According to SevenNet-0 (machine-learned potential), cubic IrIn₂ (Fm3̄m) has a lowest zone-centre optic mode frequency (negative when imaginary) of 114.6 cm⁻¹.
According to DFT-r2SCAN, rhombohedral CaCu₄Sb₂ (R3̄m) has a lowest zone-centre optic mode frequency (negative when imaginary) of 22.24 cm⁻¹.